First-principles data

Formula  Space group  Case  Theory  Remark  Result
C1 N1 Ta4  No. 12  -  r2SCAN+rVV10  -  W$_{ad}$ on Cu(111) (r²SCAN+rVV10) 3.19 J/m²
Ag1 Ca2 Fe1 O3 Se1  No. 129  -  r2SCAN meta-GGA  -  silver electric field gradient (V$_{zz}$) -2.03 ×10²¹ V/m²; (V$_{xx}$ − V$_{yy}$)/V$_{zz}$ at the Ag site 0.00; iron electric field gradient (V$_{zz}$) 2.92 ×10²¹ V/m²; (V$_{xx}$ − V$_{yy}$)/V$_{zz}$ at the Fe site 0.00; selenium electric field gradient (V$_{zz}$) 19.1 ×10²¹ V/m²; (V$_{xx}$ − V$_{yy}$)/V$_{zz}$ at the Se site 0.00
CaP3  C2/m  -  r2SCAN meta-GGA  -  bulk modulus divided by modulus of rigidity 2.02; longitudinal acoustic velocity 5.88 km/s; v$_t$ 3.21 km/s; v$_m$ 3.58 km/s; Debye temperature 390 K; theoretical minimum κ$_L$ 0.92 W m-1 K-1
vertical CaFI/MoSTe heterostructure of monolayers  -  -  HSE06 with r2SCAN's spin-orbit shift  -  theoretical energy gap of MoSTe 1.49 eV; theoretical energy gap of CaFI 5.25 eV
Fe4 Ga9 Y11  No. 65  -  r2SCAN meta-GGA  -  g(E$_F$) 0.45 per eV per atom
Mo3 V8  No. 12  -  r2SCAN meta-GGA  -  reflectance at 450 nm 55 %; reflectance at 550 nm 59 %; reflectance at 633 nm 60 %; reflectance at 650 nm 60 %
Ag1 Ba1 In6  No. 123  -  PBEsol+D3  doubtful: it includes the strain energy of another functional's geometry  formation energy per atom -0.29 eV/atom
Au3 Ba1 In2  No. 63  -  r2SCAN meta-GGA  -  ε$_2$ at 3 eV excluding the intraband (Drude) term 8.8; ε$_2$ at 5 eV excluding the intraband (Drude) term 4.1
Al3TiO6  P2/c  -  r2SCAN meta-GGA  -  theoretical band gap 0.48 eV
Br1 Cl1 H1 La1  No. 160  -  r2SCAN+rVV10  -  electron DOS effective mass 9.9 m_0; conduction-band effective DOS at 300 K 7.8e+20 cm^-3; energy distance from the lowest conduction band to the next 0.09 eV; hole effective mass 2.6 m_0; density of states effective mass of holes 10 m_0; effective density of states in the valence band at 300 K 8.3e+20 cm^-3
Cu2 O2 Sr1  No. 141  -  r2SCAN meta-GGA  -  bulk modulus divided by modulus of rigidity 2.83; longitudinal acoustic velocity 4.67 km/s; v$_t$ 2.29 km/s; v$_m$ 2.57 km/s; Debye temperature 313 K; theoretical minimum κ$_L$ 0.86 W m-1 K-1
Ba1 O7 Rb2 Ta2  No. 139  -  r2SCAN meta-GGA  -  cell volume per atom 15.4 Å³ per atom
Ag3 Br2 Cl6 Tl1  No. 12  -  r2SCAN+rVV10  -  theoretical band gap including spin-orbit coupling 0.00 eV
Au3Sn  P63/mmc  -  revTPSS  doubtful: it relaxed to a cell whose proportions differ from the given one's by over 8%  cell volume per atom 18.5 Å³ per atom
Au1 Co1 Na2 O4  No. 6  (100) biaxial strain, ε = +2%  PBEsol+U  -  highest spin magnetic moment among all atomic sites 1.673 μB
Ga1 In1 S2  No. 11  (010) biaxial strain, ε = +2.4%  HSE06 hybrid DFT  -  cell volume per atom 30.5 Å³ per atom
Rh$_2$O$_3$(100) grown on SrWO$_4$(001)  -  -  r2SCAN+rVV10 with HSE06 band edges  -  valence band discontinuity ΔE$_v$ (positive if higher in Rh$_2$O$_3$) 2.65 eV; conduction band discontinuity ΔE$_c$ (positive if higher in Rh$_2$O$_3$) -0.741 eV
Al$_{0.625}$In$_{0.375}$Sb/AlSb, strained to In$_{0.3125}$Ga$_{0.6875}$Sb (001)  -  -  HSE06 + SOC  -  conduction band discontinuity ΔE$_c$ (positive if higher in AlSb) -0.027 eV; valence band discontinuity ΔE$_v$ (positive if higher in Al0.625In0.375Sb) 0.179 eV; theoretical energy gap of Al0.625In0.375Sb 1.256 eV; theoretical energy gap of AlSb 1.408 eV
S6 Ti1 Zr1  No. 6  -  r2SCAN and r2SCAN+rVV10  -  total (electronic + ionic) dielectric constant 11.9
Au1 Cu1 Se4  No. 11  -  r2SCAN meta-GGA  -  second-order elastic constant C$_{46}$ 5.6 GPa
As1 In4 P3  No. 38  indium vacancy, Wyckoff position 2a (0, 0, 0)  r2SCAN+rVV10 with HSE06 band edges  further charges may be stable  zero-phonon line for hole capture in charge state -3 0.75 eV; lattice relaxation energy for hole capture by the -3 charge state 0.10 eV; PL peak position for radiative hole capture by the -3 charge state 0.64 eV; emission FWHM at 300 K for hole capture in charge state -3 0.17 eV
ilmenite-type zinc metagermanate  No. 148  -  LAK  -  formation energy per atom -1.85 eV/atom
LaTiN2  Pmmn  -  r2SCAN meta-GGA  -  formation energy per atom -1.72 eV/atom
ZrMo2O8  Pmn21  -  HSE06 hybrid DFT  -  theoretical band gap 4.63 eV
non-crystalline Ga–Sn–Si–Ge–O (13.1 at.% Ga, 10.7 at.% Sn, 7.8 at.% Si, 3.9 at.% Ge and 64.5 at.% O)  -  -  r2SCAN meta-GGA  a learned potential made the glass  static dielectric constant 9.97
strontium thioaluminate  No. 70  temperature: 300 K  r2SCAN meta-GGA  -  50% quantile of the κ$_L$-weighted phonon frequency distribution 40 cm^-1; 90% quantile of the κ$_L$-weighted phonon frequency distribution 180 cm^-1
Ti3NbC2N2  R3m  (11-20) surface, 6.1 Å film  HSE06 hybrid DFT  -  theoretical band gap 0.00 eV
Ag1 Al1 Mg2 Te4  No. 121  silver-on-magnesium antisite  HSE06 hybrid DFT  -  (+1/0) donor level above the valence band 0.00 eV; donor ionization energy (+1/0) 2.67 eV; acceptor ionization energy (0/-1) 0.45 eV; (0/-1) acceptor level below the conduction band 2.22 eV
F8 La1 Na2 Tl1  No. 47  -  r2SCAN meta-GGA  -  hole mass along the b-axis 1.7 m_0; m*$_h$,a 8.2 m_0; hole effective mass along [001] 15 m_0
B2 PdAl  No. 221  -  DFT (PBEsol)  -  cell volume per atom 14.1 Å³ per atom
Sc6As3Se2S  C2/m  -  r2SCAN meta-GGA  -  L* 60; colour parameter a* -1; b* coordinate in CIELAB colour space -6; chroma C* 6
palladium thiophosphate  No. 164  temperature: 600 K  r2SCAN+rVV10  -  grain-interior phonon thermal conductivity parallel to a at 100 nm grain size 1.2 W m-1 K-1; κ$_L$ along b in a single 100 nm grain 1.2 W m-1 K-1; intragrain lattice thermal conductivity along c for a grain size of 100 nm 0.85 W m-1 K-1